First-principles data

| Crystal | Symmetry | Theory | Remark | Total spin moment [μB/formula unit] |
|---|---|---|---|---|
| ScInGaCrO6 | R3 | DFT (r2SCAN) | another spin order may be lower | 3.0 |
| Mn12Ge2SnSi | Fm-3 | r2SCAN+rVV10 | another spin order may be lower | 44.02 |
| Cd4ZnTe5 | I-4m2 | r2SCAN+rVV10 | - | 0.00 |
| digallium pentatelluride (Ga2Te5) | I4/m | r2SCAN+rVV10 | - | 0.00 |
| Ru4RhPdAg6Zn3Ge2Si | P4mm | DFT (r2SCAN) | - | 0.00 |
| CrBiMoSb3 | Pm | PW91 | another spin order may be lower | 4.80 |
| Hf2Ru3As2 | R3m | r2SCAN+rVV10 | - | 0.00 |
| NaCoGe2O6 | C2/c | r2SCAN+rVV10 | - | 0.00 |
| Co4Ta2Nb2Si7 | I4/mmm | DFT (PBE) | - | 0.00 |
| CsTiSe2 | C2/c | DFT (PBEsol) | other calculations of this phase find no net moment | 1.0 |
| Ti2MnS6 | C2/m | r2SCAN+rVV10 | other calculations of this phase find no net moment | 3.00 |
| Ba4La2Cu4Ta2O17 | P4/mmm | DFT (r2SCAN) | - | 0.00 |
| FeCrWO6 | P42nm | r2SCAN+U | - | 2.00 |
| FePt7Cu4 | C2/m | DFT (r2SCAN) | - | 4.78 |
| CrB2 | R-3m | DFT (PBEsol) | - | 0.00 |
| ZrCuIn | F-43m | DFT (r2SCAN) | - | 0.00 |
| CaCrRh2 | P4/mmm | r2SCAN+SOC | another spin order may be lower | 2.73 |
| MnNiAl2 | I4/mmm | DFT (r2SCAN) | - | 0.00 |
| Ti2V2Co | I4/mmm | r2SCAN+rVV10 | - | 0.00 |
| vanadium dioxyfluoride (VO2F) | Pc | DFT (PBEsol) | - | 0.00 |
| Ba2MgCr3O9 | Fmm2 | PBE+U | another spin order may be lower | 6.0 |
| FeC2N2S2 | C2/m | r2SCAN+rVV10+SOC | not the ground state | 4.00 |
| Si3O5 | P1 | r2SCAN+U | - | 0.00 |
| Si6P3H11 | P1 | DFT (r2SCAN) | - | 0.00 |
| FeIr2Ga2Al | P4/nmm | DFT (r2SCAN) | the magnetic order is undecided | 2.6 |
| OsGe | P213 | DFT (r2SCAN) | - | 0.00 |
| KNa(N3)2 | P2/m | PBE0 | - | 0.00 |
| CsCrTe2 | C2/m | DFT (r2SCAN) | another spin order may be lower | 3.0 |
| VZrCrRu | P4mm | rev-vdW-DF2 | another spin order may be lower | 0.50 |
| Cs4FeO4 | P42/n | DFT (PBE) | - | 0.00 |
| CoNiAl6 | R3m | BEEF-vdW | another spin order may be lower | 1.66 |
| copper aluminum sulfide (CuAlS2) | P3m1 | hybrid DFT (HSE06) | - | 0.00 |